crystal; space group; system; theory; remark; surface energy [J/m²]
Tl2TiF6(01-11); P-3m1, no. 164; terminated by 2 F over F; r2SCAN; -; 0.2
Nb12InSn3(100); Pmmm, no. 47; -; r2SCAN; -; 2.0
RhMo2O6(110); P42/mnm, no. 136; -; r2SCAN; -; 0.9
Y2BiTe; R-3m; (11-20) surface, 6.6 Å film; PBEsol; -; 1.0
SrLa2O4(021); Cmce, no. 64; -; r2SCAN; perhaps lowered by a distortion; 0.7
LiSbF4; P213; (100) surface, ending in F over F, Sb and Li; r2SCAN; -; 0.2
SrY2Ge4O12; P4/nbm; (001) surface; r2SCAN; -; 1.2
Ca3Pd2Ga2(110); Pbcm, no. 57; -; r2SCAN; -; 0.9
Ag(AsF6)F(011); Pnma, no. 62; terminated by F over F; r2SCAN; -; 0.1
La2Cu7Ga3(10-1); P2/m, no. 10; -; r2SCAN; -; 1.2
CoPt3(11-20); R-3m, no. 166; 8.2 Å thick layer; SOGGA; doubtful: it includes the strain energy of another functional's geometry; 2.6
BeInAlSiP4; I-4; (110) surface; r2SCAN; may be polar; 1.1